Computed values

crystal	symmetry	functional	result
Mg15Hf	P-6m2	r²SCAN	bare conduction-electron plasma energy Ep 3.97 eV; minimum unscreened plasma energy over polarizations 3.22 eV; lowest bulk plasmon energy 11.24 eV; plasmonic quality factor −ε1/ε2 at 633 nm 1.5; solar absorptance at zero transmittance 19 %; luminous transmittance of a 10 nm thick film 22 %
Ba2MgIn4Sn3	P-4m2	r²SCAN	bare conduction-electron plasma energy Ep 4.04 eV; minimum unscreened plasma energy over polarizations 1.23 eV; lowest bulk plasmon energy 10.75 eV; plasmonic quality factor −ε1/ε2 at 633 nm 0.12; solar absorptance at zero transmittance 38 %; luminous transmittance of a 10 nm thick film 20 %
YPdSi2	Pnma	r²SCAN	bare conduction-electron plasma energy Ep 3.49 eV; minimum unscreened plasma energy over polarizations 3.02 eV; lowest bulk plasmon energy 16.38 eV; solar absorptance at zero transmittance 48 %; luminous transmittance of a 10 nm thick film 24 %; hyperbolic bandwidth 0.00 eV
Mg6RhAu2	P-3m1	r²SCAN	bare conduction-electron plasma energy Ep 6.30 eV; minimum unscreened plasma energy over polarizations 5.93 eV; lowest bulk plasmon energy 10.79 eV; plasmonic quality factor −ε1/ε2 at 633 nm 0.69; solar absorptance at zero transmittance 26 %; luminous transmittance of a 10 nm thick film 23 %
BaPdSi2	Pmmn	r²SCAN	bare conduction-electron plasma energy Ep 3.99 eV; minimum unscreened plasma energy over polarizations 0.99 eV; lowest bulk plasmon energy 12.30 eV; solar absorptance at zero transmittance 53 %; luminous transmittance of a 10 nm thick film 36 %; hyperbolic bandwidth 0.80 eV
Y2PdAu3Al4	P-4m2	r²SCAN	bare conduction-electron plasma energy Ep 5.09 eV; minimum unscreened plasma energy over polarizations 3.80 eV; lowest bulk plasmon energy 12.60 eV; plasmonic quality factor −ε1/ε2 at 633 nm 0.57; solar absorptance at zero transmittance 36 %; luminous transmittance of a 10 nm thick film 41 %
PdCu2Ag	P4/mmm	r²SCAN	bare conduction-electron plasma energy Ep 6.98 eV; minimum unscreened plasma energy over polarizations 6.71 eV; plasmonic quality factor −ε1/ε2 at 633 nm 0.64; solar absorptance at zero transmittance 31 %; luminous transmittance of a 10 nm thick film 31 %; hyperbolic bandwidth 0.00 eV
MnFe2Rh	I-4m2	r²SCAN	bare conduction-electron plasma energy Ep 3.96 eV; minimum unscreened plasma energy over polarizations 3.56 eV; lowest bulk plasmon energy 11.14 eV; plasmonic quality factor −ε1/ε2 at 633 nm 0.02; solar absorptance at zero transmittance 38 %; luminous transmittance of a 10 nm thick film 16 %
SrNiBi2	P4/nmm	r²SCAN+rVV10	bare conduction-electron plasma energy Ep 5.15 eV; minimum unscreened plasma energy over polarizations 1.48 eV; lowest bulk plasmon energy 13.41 eV; plasmonic quality factor −ε1/ε2 at 633 nm 0.79; solar absorptance at zero transmittance 39 %; luminous transmittance of a 10 nm thick film 53 %
BaAg2Zn	R3m	r²SCAN	bare conduction-electron plasma energy Ep 4.69 eV; minimum unscreened plasma energy over polarizations 2.82 eV; lowest bulk plasmon energy 7.40 eV; plasmonic quality factor −ε1/ε2 at 633 nm 1.0; solar absorptance at zero transmittance 34 %; luminous transmittance of a 10 nm thick film 46 %
Pd3Au2Sn2	R-3m	r²SCAN	bare conduction-electron plasma energy Ep 6.49 eV; minimum unscreened plasma energy over polarizations 5.24 eV; lowest bulk plasmon energy 11.84 eV; plasmonic quality factor −ε1/ε2 at 633 nm 0.22; solar absorptance at zero transmittance 33 %; luminous transmittance of a 10 nm thick film 29 %
HfFe3B2	P6/mmm	r²SCAN	bare conduction-electron plasma energy Ep 5.06 eV; minimum unscreened plasma energy over polarizations 3.85 eV; lowest bulk plasmon energy 20.95 eV; plasmonic quality factor −ε1/ε2 at 633 nm 0.02; solar absorptance at zero transmittance 40 %; luminous transmittance of a 10 nm thick film 22 %
Sr3Pt8In	R3m	r²SCAN	bare conduction-electron plasma energy Ep 3.52 eV; minimum unscreened plasma energy over polarizations 3.28 eV; plasmonic quality factor −ε1/ε2 at 633 nm 0.10; solar absorptance at zero transmittance 42 %; luminous transmittance of a 10 nm thick film 23 %; hyperbolic bandwidth 0.00 eV
Ba4Zn3	I4/mmm	r²SCAN+rVV10	bare conduction-electron plasma energy Ep 2.72 eV; minimum unscreened plasma energy over polarizations 1.94 eV; lowest bulk plasmon energy 7.35 eV; plasmonic quality factor −ε1/ε2 at 633 nm 0.39; solar absorptance at zero transmittance 41 %; luminous transmittance of a 10 nm thick film 37 %
Ca3HfPt4	P4/mmm	r²SCAN	bare conduction-electron plasma energy Ep 4.40 eV; minimum unscreened plasma energy over polarizations 3.31 eV; lowest bulk plasmon energy 11.03 eV; plasmonic quality factor −ε1/ε2 at 633 nm 0.92; solar absorptance at zero transmittance 33 %; luminous transmittance of a 10 nm thick film 38 %
ordered Zr0.5Ti0.5Bi2	I422	r²SCAN+rVV10	bare conduction-electron plasma energy Ep 2.10 eV; minimum unscreened plasma energy over polarizations 1.78 eV; lowest bulk plasmon energy 16.69 eV; solar absorptance at zero transmittance 41 %; luminous transmittance of a 10 nm thick film 14 %; hyperbolic bandwidth 0.00 eV